Calculated properties

Cu2LaO3 (Cmmm, No. 65) was studied in r2SCAN linear response, Monte Carlo, where its Néel temperature by linear response equals 42 K.